Ru2CaGeAs in I4mm / r2SCAN+rVV10 / cell volume per atom 17.8 Å³ per atom